Computed values

DFT-LDA gives a substitutional Zr impurity at the Zn site in chalcopyrite ZnSnP2 (1 out of 10) (remark: doubtful: the moment doesn't fit the electron count, so bands are partly filled on this k-mesh) a total spin magnetic moment of the cell of 1.759 Bohr magnetons and a largest atomic spin magnetic moment of 0.523 Bohr magnetons. DFT (r2SCAN) predicts that Ra3Ni2H12 (space group P-3m1) has a calculated band gap of 0.00 eV. DFT (r2SCAN) predicts that Zr6CN4O (space group C2) ((001) plane strained biaxially by +3%) has a lattice constant a of 5.811 Å, a lattice constant b of 10.09 Å, a unit cell dimension c of 5.561 Å, a calculated density of 6.858 g/cc, a mean nearest-neighbor separation of 2.276 Å and a minimum first-shell coordination distance d_min of C of 2.256 Å. DFT (r2SCAN) predicts that SrMg3Ni (space group Pm-3m) has an ε2^inter(3 eV) of 7.8 and an ε2^inter(5 eV) of 3.5. LDA+SOC predicts that Sr2PtH4 (space group I4/mmm) (+2% equibiaxial strain in (001), other strain components zero) has an E_strain of 4.135 meV per atom and an average of the two in-plane principal stresses (tension taken as positive) of 2.352 GPa. DFT (r2SCAN) gives a random alloy of CuIn0.75Ga0.25Se2 (space group I-42d) an average In–Se nearest-neighbor distance of 2.61 Å and an average Ga–Se nearest-neighbor distance of 2.45 Å. r²SCAN with HSE06 band edges gives crystalline Ru3Pt deposited on amorphous HfSiO4 (remark: a learned potential made the glass; doubtful) a p-type Schottky barrier of 3.572 eV. DFT (PBEsol) gives the (110) surface of IrIn3 (space group Pnma) (11.1 Å film) an electronic density of states near the Fermi level (within about 0.2 eV) of 0.414 states/eV per atom. DFT (r2SCAN) gives SrScPt2Ga (space group I-4m2) a Vzz at the Sr nucleus of 7.78 ×10²¹ V/m², a Sr quadrupolar asymmetry parameter ηQ of 0.00, a Sr quadrupolar coupling constant CQ (absolute value) of 57.4 MHz, a highest nuclear quadrupole resonance frequency of strontium of 9.56 MHz, a Vzz at the Sc nucleus of 2.29 ×10²¹ V/m² and a Sc quadrupolar asymmetry parameter ηQ of 0.00. HISS predicts that Ga2Al2PSb3 (space group Pmm2) has a calculated band gap of 1.06 eV. r²SCAN+rVV10 with HSE06 band edges gives Fm-3m Pt(111) on P42/mbc SeO2(100) (remark: this method failed a lab check: a barrier's change between two metals on one substrate) an n-type Schottky barrier of 1.08 eV and a p-type Schottky barrier of 3.94 eV. DFT (r2SCAN) predicts that Pt2Ge (space group Pnma) has a mean atoms-in-molecules (AIM) charge on Pt of -0.39 e and a mean atoms-in-molecules (AIM) charge on Ge of 0.77 e. DFT (r2SCAN) gives Bi2ZnPtO6 (space group P21/c) a highest polar LO phonon frequency of 607 cm-1. r²SCAN with HSE06 band edges gives Pt on Ga's site in β-Ga2O3 (space group C2/m) (site 4i at 0.34 0 0.19, in the growth that favours it most) (remark: further charges may be stable) a defect formation energy at mid-gap of 0.24 eV. DFT (r2SCAN) gives CaCu9Cd2 (space group P4/mbm) a g(EF) of 0.37 per eV per atom. HSE06 + spin-orbit coupling gives electrons in BiCuW2O8 (space group P-1) a thermoelectric power (TEP) at 900 K with doping of 1e+18 per cubic centimetre of -721 uV/K, a thermoelectric power (TEP) at 900 K with doping of 1e+19 per cubic centimetre of -523 uV/K, a thermoelectric power (TEP) at 900 K with doping of 1e+20 per cubic centimetre of -326 uV/K and a thermoelectric power (TEP) at 900 K with doping of 1e+21 per cubic centimetre of -138 uV/K. r²SCAN with HSE06 band edges predicts that K vacancy in KNaS (space group Pnma) (in the growth that favours it most) (remark: further charges may be stable) has a formation energy (charge 0, Fermi level at VBM) of 1.02 eV and a formation energy (charge -1, Fermi level at VBM) of 1.95 eV. DFT (r2SCAN) gives ScVGe (space group P4/nmm) a scandium 3d occupation number per atom of 1.9, an occupied Sc 3d band center relative to the Fermi level of -1.75 eV, a vanadium 3d occupation number per atom of 4.0, an occupied V 3d band center relative to the Fermi level of -1.46 eV, a germanium 4s occupation number per atom of 1.4 and an occupied Ge 4s band center relative to the Fermi level of -9.02 eV. r²SCAN+rVV10 gives Ca4Te3I2 (space group C2/m) an energy above the hull (EAH) of 44 meV per atom, a cohesive energy of 4.00 eV atom⁻¹, a calculated density of 4.15 g/cc and an E_form (SOC) of -1.844 eV atom⁻¹. DFT (r2SCAN) predicts that LaNiSi2 (111) (space group Cmcm) (non-spin-polarized) has an E_surf of 1.32 J m⁻². DFT (r2SCAN) gives Cu2SnP (space group Pmmn) an ε2^inter(0.5 eV) of 91, an ε2^inter(0.75 eV) of 70, an ε2^inter(1 eV) of 57, an ε2^inter(1.25 eV) of 47, an ε2^inter(1.5 eV) of 30 and an ε2^inter(2 eV) of 21. r²SCAN+U gives K2NaMnF6 (space group I4/mmm) (remark: has imaginary modes) a most imaginary phonon frequency of -49 cm-1, a phonon cut-off frequency ν_max of 638 cm-1 and an ωLO,max at Γ of 638 cm-1. DFT (r2SCAN) gives La2IrInC (space group P4/mmm) a La 5d projected DOS at the Fermi level (states/eV per La atom) of 0.53, a La 4f projected DOS at the Fermi level (states/eV per La atom) of 0.12, an Ir 5d projected DOS at the Fermi level (states/eV per Ir atom) of 0.55, an In 5s projected DOS at the Fermi level (states/eV per In atom) of 0.055, an In 5p projected DOS at the Fermi level (states/eV per In atom) of 0.74 and a C 2p projected DOS at the Fermi level (states/eV per C atom) of 0.20. DFT (r2SCAN) gives CuZn2MnS4 (space group I-42m) (at a temperature of 300 K) (remark: metallic, and in good metals electrons carry most of the heat; the lattice part leaves out scattering by electrons, so may be too high) a lattice thermal conductivity along the a axis of 15 W/m-K, a κL along b of 15 W/m-K and a κ_lat (c axis) of 16 W/m-K.